1. Tl2MgRh3F12 (#166): hybrid DFT (HSE06) theoretical energy band gap 0.0 eV
2. TiGeTe (#129): r2SCAN+rVV10 unscreened Drude ħω_p 2.94 eV, minimum unscreened ħω_p over polarizations 1.13 eV, lowest plasmon energy 18.05 eV, solar absorptivity of the opaque material 53 %, luminous transmittance T_lum for a 10 nm thin film 26 %, width of the energy range where the principal components of Re ε differ in sign 0.00 eV
3. H4NiO2F2 (#12): MS-PBEl highest spin magnetic moment among all atomic sites 1.750 Bohr magnetons, optical transition energy (median) 14.31 eV
4. C9H5Cl2NO (#13): DFT (r2SCAN) r2SCAN band gap before spin-orbit correction 2.34 eV
5. Ca2Mg5Si8O22F2 (#12): DFT (r2SCAN) ΔHf -3.2 eV/atom
6. SrFeRhO6 (#149): r2SCAN+U shifted to the HSE06 gap theoretical blueshift of the absorption onset from the bandgap 0.01 eV, lowest photon energy with direct absorption coefficient α_dir ≥ 10 μm⁻¹ 1.89 eV, optical absorption coefficient for vertical transitions at a wavelength of 589 nm 1.4 per μm, ideal PCE at 0.5 μm absorber thickness (direct transitions only) 28.1 %
7. In0.5Ga0.5As/In0.375Al0.625As0.875Sb0.125 on InP(001): HSE06 + spin-orbit coupling conduction band offset ΔEc (positive if lower in In0.5Ga0.5As) 0.636 eV, valence band offset ΔEv (positive if lower in In0.375Al0.625As0.875Sb0.125) 0.109 eV, theoretical Eg(In0.5Ga0.5As) 0.652 eV, theoretical Eg(In0.375Al0.625As0.875Sb0.125) 1.40 eV
8. Ba2RuOsO6 (#166): hybrid DFT (HSE06) theoretical smallest direct band-gap energy Eg,dir 1.08 eV
9. PuRu3B2 (P6/mmm): DFT (r2SCAN) D(EF) with spin-orbit interaction 1.02 per eV per atom
10. SrAg2GaSn (#44): hybrid DFT (HSE06) minimum optical phonon frequency ω_min at the Γ point (imaginary modes negative) 55.35 cm^-1
11. Ti4N5 (#87), (001) facet: DFT-PBEsol work function φ 4.0 eV
12. P63/mmc Sr(0001) on Fm-3m BaF2(111): r2SCAN+rVV10 (remark: this method failed a lab check: work of separation) work of separation 0.655 J m⁻²